DFT results

We ran MACE-MPA-0 (machine-learned potential) on TaCrP2 (P3m1) and found that its unit-cell volume is 70.59 Å³ and its number of atoms in the cell is 4.

When Ba3CuAu2 (Pnma) is calculated with r2SCAN+rVV10, the unit-cell volume (24 atoms) is 779.5 Å³.

We ran r2SCAN meta-GGA on K2PbGe2Se4 (C2/m) and found that its unit-cell volume (18 atoms) is 509.2 Å³ and its volume per atom is 28.29 Å³.

When MgRh3In2 (Cmmm) is calculated with PET-OMAD-S (machine-learned potential), the unit-cell volume is 376.9 Å³, the number of formula units Z is 4 and the volume per atom is 15.70 Å³.

When ordered Cd0.6Hg0.4Se0.8Te0.2 (Imm2) is calculated with TM, the unit-cell volume is 595.5 Å³, the number of atoms in the cell is 20 and the volume per atom is 29.77 Å³.

When AlB2-type NbB2 (P6/mmm) is calculated with GGA-PBEsol, the unit-cell volume is 27.30 Å³ and the number of formula units Z is 1.

We ran r2SCAN+rVV10 on Tl3Y2AcSe6 (C2/m) and found that its unit-cell volume is 727.2 Å³, its number of atoms in the cell is 24 and its volume per atom is 30.30 Å³.

When Al4ZrTi2O12 (R-3) is calculated with r2SCAN meta-GGA, the unit-cell volume (hexagonal axes) is 556.9 Å³, the number of formula units Z is 3 and the volume per atom is 9.770 Å³.

We ran r2SCAN meta-GGA on K2PdH2 (Fdd2) and found that its unit-cell volume is 924.0 Å³ and its number of formula units Z is 8.

When MoVSe4 (P-6m2) is calculated with BEEF-vdW, the unit-cell volume is 134.4 Å³ and the number of formula units Z is 1.

We ran r2SCAN meta-GGA on Sr2Mg7As6 (R-3) and found that its unit-cell volume (hexagonal axes) is 1074 Å³ and its number of formula units Z is 3.

We ran EAM (force field) on Cu4Al (P-3m1) and found that its unit-cell volume (10 atoms) is 119.9 Å³ and its volume per atom is 11.99 Å³.

We ran GGA-PBEsol on BaMgBiF (P4/nmm) and found that its unit-cell volume is 210.1 Å³ and its number of formula units Z is 2.

When SrCu (R-3m) is calculated with GGA-PBEsol, the unit-cell volume (hexagonal axes) is 355.5 Å³ and the number of atoms in the cell is 12.

We ran r2SCAN+U+rVV10 on Fe2O(AsF6)4F (Pmc2_1) and found that its unit-cell volume is 838.4 Å³ and its number of atoms in the cell is 64.

When UB6O12 (R-3) is calculated with r2SCAN meta-GGA, the unit-cell volume (hexagonal axes, 57 atoms) is 657.2 Å³.

When Li2Ti3VO8 (P4_332) is calculated with PET-OMat-S (machine-learned potential) (remark: not the ground state), the unit-cell volume is 608.0 Å³ and the number of atoms in the cell is 56.

We ran r2SCAN meta-GGA on PdPtSi2 (P2_1/m) and found that its unit-cell volume (8 atoms) is 119.5 Å³ and its volume per atom is 14.94 Å³.

When C7H5NO5 (P-1) is calculated with r2SCAN+D3(BJ), the unit-cell volume (36 atoms) is 345.4 Å³.

We ran r2SCAN+D3(BJ) on Mo3ReS8 (Pmm2) and found that its unit-cell volume is 213.7 Å³, its number of formula units Z is 1 and its volume per atom is 17.81 Å³.

We ran PET-OMat-S (machine-learned potential) on Sr4TeSeH4 (P2/m) and found that its unit-cell volume is 217.6 Å³, its number of formula units Z is 1 and its volume per atom is 21.76 Å³.

When SrCu2F6 (Pbcn) is calculated with r2SCAN meta-GGA, the unit-cell volume (Z = 4) is 480.2 Å³.

We ran GGA-PBEsol on Zr2Rh2Pb (P4/mbm) and found that its unit-cell volume is 186.8 Å³ and its number of formula units Z is 2.

We ran r2SCAN meta-GGA on NbMn2Ga5 (P4/mmm) and found that its unit-cell volume (8 atoms) is 117.9 Å³.

We ran r2SCAN meta-GGA on Li2NiSiO4 (Pmn2_1) and found that its unit-cell volume is 159.0 Å³ and its number of formula units Z is 2.

When SnIrTe (P21/c) is calculated with r2SCAN meta-GGA, the unit-cell volume (12 atoms) is 273.4 Å³ and the volume per atom is 22.78 Å³.

When LiSbO2 (P2_1/m) is calculated with SOGGA, the unit-cell volume is 112.6 Å³ and the number of formula units Z is 2.

We ran SevenNet-0 (machine-learned potential) on ordered Ge0.5Si5.5C (R3m) and found that its unit-cell volume (hexagonal axes, 42 atoms) is 719.7 Å³.

When LuPd2Si (Pnma) is calculated with r2SCAN meta-GGA, the unit-cell volume is 270.1 Å³ and the number of atoms in the cell is 16.

We ran HSE06 hybrid DFT on Hf2PtPd (Amm2) and found that its unit-cell volume (Z = 2) is 148.8 Å³.

We ran r2SCAN meta-GGA on SrMgPd (Pnma) and found that its unit-cell volume (Z = 4) is 299.4 Å³.

When Sr24V15O60(PO4) (R3m) is calculated with r2SCAN meta-GGA, the unit-cell volume (hexagonal axes) is 4362 Å³ and the number of formula units Z is 3.